DFT results

Crystal & Symmetry & System & Functional & Remark & Result & expt. \\
\hline
Tl2BiInCl6 & R3 & - & r2SCAN+rVV10 shifted to the HSE06 gap & - & n∞ 2.15; ε_inf 4.64; real refractive index (589 nm) 2.29; birefringence in the long-wavelength limit 0.002; refractive-index anisotropy at 589 nm 0.025; V-number 10 & - \\
C9H13NOS2 & P21/m & - & r2SCAN+rVV10 & - & 2p orbital population per N atom (occupied states) 3.3; normalized first moment of the occupied N 2p projected density of states about the VBM -6.27 eV; 3p orbital population per S atom (occupied states) 4.0; normalized first moment of the occupied S 3p projected density of states about the VBM -2.22 eV & - \\
Zn2SnGeAs4 & I-4 & - & DFT-r2SCAN & - & calculated direct gap Eg^dir 0.48 eV; calculated electronic band gap Eg with SOC included 0.38 eV & - \\
CsMo6Te7 & R-3 & - & r2SCAN+rVV10 & - & DOS at EF with SOC 0.29 per eV per atom & - \\
α-MnS & Fm-3m & - & r2SCAN+rVV10 & - & magnetic moment 0.00 μ_B/atom & - \\
FrPu2F8 & C2/m & - & r2SCAN+U & - & μ0M 0.57 T & - \\
CaBiRh2O6 & R3 & - & DFT-r2SCAN & - & N_3d(EF) of Ca in states/(eV·Ca atom) 0.023; N_6s(EF) of Bi in states/(eV·Bi atom) 0.19; N_6p(EF) of Bi in states/(eV·Bi atom) 0.17; N_4d(EF) of Rh in states/(eV·Rh atom) 1.00; N_2p(EF) of O in states/(eV·O atom) 0.28 & - \\
Zr3Ru4P4 & Immm & Ru-99 Mossbauer data & DFT-r2SCAN & - & Ru isomer shift relative to Ru metal -0.43 mm/s; Ru quadrupole interaction eQV_zz 0.11 mm/s; electric field gradient Vzz at Ru 1.44 ×10²¹ V/m²; EFG asymmetry (Ru) 1 & - \\
film of NiS(11-20) on Al(110) & - & - & r2SCAN+rVV10 & - & ideal work of separation (W_sep) 2.25 J/m²; shortest nearest-neighbour distance across the interface 2.22 Å; contact potential difference Φ(NiS) − Φ(Al) 1.46 eV & - \\
Co3SnO8 & P63mc & - & r2SCAN+U & - & Co–O nearest-neighbor distance 1.85 Å; Sn–O nearest-neighbor distance 2.03 Å & - \\
HgZnSe2 & Pmc21 & - & DFT-r2SCAN & - & mean atomic volume 25.9 Å³/atom & - \\
Na6Sn2S7 & C2/c & - & DFT-r2SCAN & - & electron effective mass m* 0.40 m₀ & - \\
La2MgMoO6 & P-1 & - & r2SCAN+U & has imaginary modes & largest imaginary phonon frequency -72 cm-1; ω_max 721 cm-1 & - \\
Fr2TlAuCl6 & Fm-3m & - & r2SCAN+rVV10 & - & wavelength of the dip in reflectivity 470 nm; reflectivity at the dip 2 % & - \\
CuF2 & P42/mnm & - & DFT-r2SCAN & - & cell length a 4.520 Å; c 3.276 Å; mass per unit volume 5.038 g/cm^3; average nearest-neighbor distance 1.882 Å; mean nearest-neighbour (NN) distance of copper for a coordination number of 6 2.027 Å & CuF2 (P21/c): density 4.85 g/cm³ \\
CsMgBiBr6 & P312 & - & DFT-HSE06 & - & E_form -1.42 eV atom⁻¹ & - \\
CsAsF6 & R-3 & - & DFT-r2SCAN & - & electron Fröhlich coupling constant 6.70; αh 42.2; mean longitudinal optical phonon energy 25 meV & - \\
KMgH2(BH4) & Cmcm & - & DFT-r2SCAN & - & E_form -0.32 eV atom⁻¹ & - \\
Ga3AsTe2Se & Cm & holes & r2SCAN + SOC & The undoped crystal's own electrons and holes change the coefficient by 10 μV/K or more up to 10¹⁸ per cm³ at 900 K, and the second set's often at heavier doping and lower temperature too. Those values hang on the gap, and on giving electrons and holes the same relaxation time. r2SCAN usually makes a gap too narrow. HSE06 gives these bands a gap of 1.31 eV & peak thermoelectric power factor per relaxation time at 300 K 5.3 ×10¹⁰ W/(m K² s); peak thermoelectric power factor per relaxation time at 600 K 15 ×10¹⁰ W/(m K² s); peak thermoelectric power factor per relaxation time at 900 K 25 ×10¹⁰ W/(m K² s) & - \\
Wadsley–Roth Nb9VO25 & - & - & DFT-r2SCAN & - & m*_DOS (electrons) 3.0 m₀; effective density of states in the conduction band at 300 K 1.3e+20 cm^-3; E_CB2 − E_CB1 0.12 eV; hole mass 5.0 m₀; valence-band density-of-states effective mass 5.5 m₀; effective density of states at the valence band edge at 300 K 3.2e+20 cm^-3 & - \\
MgLaSn & I4/mmm & - & HISS & - & calculated energy gap 0.00 eV & - \\
ScAm2NbO6 & P21/c & - & DFT-r2SCAN & - & maximum sphere-projected spin moment 5.99 μ_B; min E(other magnetic orders) − min E(altermagnetic orders) -21 meV per magnetic atom & - \\
Ge-I & - & Na_i, under the most favorable growth conditions for the defect & r2SCAN with HSE06 band edges & - & formation energy with the Fermi level at midgap 1.48 eV & - \\
BaSiF6 & R-3m & +3% uniaxial strain along [0001] & DFT-HSE06 & - & mean transverse normal strain -0.665 % & - \\